DFT results

According to mBEEF, Cs2HgClBr3 in Immm has a cell volume (14 atoms) of 563.1 Å³ and a volume per atom of 40.22 Å³.
At the PBEsol level, Zn4SnS5 in R-3m shows a volume of the conventional unit cell (hexagonal axes) of 514.9 Å³ and a number of atoms in the cell of 30.